First-principles data

[r2SCAN+rVV10] Cs2NaTaTe4 [P-1]: weighted surface energy of the Wulff shape = 0.18 J/m2, relative area of the most exposed facet family in the Wulff construction = 29 %, flatness of the minimum-surface-energy crystal shape = 1.19, equilibrium crystal shape (ECS) elongation = 1.64, sphericity of the equilibrium crystal shape = 0.87, formation energy at a particle size of 5 nm = -0.860 eV/atom
[r2SCAN+U] Sr₂FeO₃F [P4/nmm]: weighted surface energy of the Wulff shape = 0.75 J/m2, relative area of the most exposed facet family in the Wulff construction = 51 %, flatness of the minimum-surface-energy crystal shape = 1.49, equilibrium crystal shape (ECS) elongation = 1, sphericity of the equilibrium crystal shape = 0.87, formation energy at a particle size of 5 nm = -2.821 eV/atom
[r2SCAN+rVV10] Nb₃Ge₂ [P4/mbm]: weighted surface energy of the Wulff shape = 2.067 J/m2, relative area of the most exposed facet family in the Wulff construction = 52 %, flatness of the minimum-surface-energy crystal shape = 1, equilibrium crystal shape (ECS) elongation = 1, sphericity of the equilibrium crystal shape = 0.95, formation energy at a particle size of 5 nm = -0.250 eV/atom
[r2SCAN+U+rVV10] Ba6Ti4O13(O2) [P4/nmm]: weighted surface energy of the Wulff shape = 0.81 J/m2, relative area of the most exposed facet family in the Wulff construction = 54 %, flatness of the minimum-surface-energy crystal shape = 2.27, equilibrium crystal shape (ECS) elongation = 1, sphericity of the equilibrium crystal shape = 0.80, formation energy at a particle size of 5 nm = -3.138 eV/atom
[r2SCAN+rVV10] Bi₄As₂Se₃ [P3̄m1]: weighted surface energy of the Wulff shape = 0.38 J/m2, relative area of the most exposed facet family in the Wulff construction = 44 %, flatness of the minimum-surface-energy crystal shape = 2.3, equilibrium crystal shape (ECS) elongation = 1, sphericity of the equilibrium crystal shape = 0.829, formation energy at a particle size of 5 nm = -0.139 eV/atom
[r2SCAN+rVV10] Tl3Si26 [R3m] (remark: with most of the surface rearranged): weighted surface energy of the Wulff shape = 0.74 J/m2, relative area of the most exposed facet family in the Wulff construction = 66 %, flatness of the minimum-surface-energy crystal shape = 3.75